Computed values

DFT (PBEsol) predicts that Y3Ga5O12 (Ia-3d) (face: (0 0 1)) has a surface energy of the lowest termination of (001) of 1.342 J/m².